{"formula": "Hf0.625Zr0.375O2", "sg": "#61", "case": "randomly mixed alloy", "xc": "r²SCAN", "cell volume per atom [Å³ per atom]": 11}
{"formula": "PdNi3S4", "sg": "P-43m", "xc": "WC", "mean density of states in a window of roughly ±0.2 eV centred on E_F [states/eV per atom]": 0.910}